Calculated properties

Compound, Space group, Case, Method, Remark, Result
GaGePt(111) surface, "F-43m, no. 216", -, RPBE, on the Ga side of (111), "activation barrier E_a for dissociating gaseous O2 on the surface, calculated with the RPBE functional 0.00 eV"
Ti3O3N2, Cm, -, DFT (r2SCAN), -, centroid of the Ti-projected phonon DOS 294 cm-1; centroid of the O-projected phonon DOS 431 cm-1; centroid of the N-projected phonon DOS 543 cm-1
C15H12ClNO2, C2, -, r²SCAN+rVV10, -, C44 4.6 GPa; C55 6.4 GPa; C66 2.6 GPa; C15 0.4 GPa; C25 0.0 GPa; C35 2.6 GPa
AgZnCr4Se8, F-43m, at 600 K, DFT (r2SCAN), -, 50% thermal conductivity accumulation frequency 33 cm-1; 90% thermal conductivity accumulation frequency 101 cm-1